Simulation summary

According to DFT-r2SCAN, CNNbTa (space group R-3m) (uniaxially strained by +3.6% along [0001], zero transverse strain) has a theoretical electronic band gap of 0.00 eV. According to r2SCAN+D3(BJ)-ATM, HgZn3S4 (space group Cm) has a theoretical electronic band gap of 1.65 eV. At the DFT-HSE06 level, CdK2S4Sn (space group I-42m) shows a theoretical electronic band gap of 3.22 eV. Measurements on CdK2S4Sn (monoclinic) find a band gap of 2.2 eV. At the DFT-HSE06 level, DyHoN4Tm2 (space group P2/m) (remark: 4f levels left out) shows a theoretical electronic band gap of 0.93 eV. According to DFT-HSE06, AgAlS2 (space group P3m1) (under biaxial strain of +3% in the (0001) plane, other dimensions fixed) has a theoretical electronic band gap of 2.75 eV. As measured, unstrained AgAlS2 (chalcopyrite, I-42d) has a band gap of 3.13 eV. At the DFT-HSE06 level, C19H13Br2N3O2 (space group C2/c) shows a theoretical electronic band gap of 3.50 eV. At the DFT-HSE06 level, I6K2MnPb (space group R-3) shows a theoretical electronic band gap of 3.15 eV. According to DFT-HSE06, BaNiS2 (space group Cmcm) has a theoretical electronic band gap of 1.66 eV.